Formula & Space group & Theory & Result \\
\hline
SmCoGe & Pnma & r²SCAN & largest local spin moment inside an atomic sphere, neglecting 4f moments 1.45 μ_B; average spin splitting in the highest 1 eV of occupied states 0.042 eV; average spin splitting in the lowest 1 eV of unoccupied states 0.065 eV; maximum spin polarisation of the current 31 %; total energy of the lowest non-AM ordering minus that of the lowest AM ordering 11 meV per magnetic atom \\
Nd$_{3}$Co$_{3}$Ga & Cmcm, no. 63 & r²SCAN & largest local spin moment inside an atomic sphere, neglecting 4f moments 1.52 μ_B; total energy of the lowest non-AM ordering minus that of the lowest AM ordering -105 meV per magnetic atom \\
hexagonal thulium orthoferrite & P6$_{3}$cm, no. 185 & r²SCAN+U & largest local spin moment inside an atomic sphere, neglecting 4f moments 3.86 μ_B \\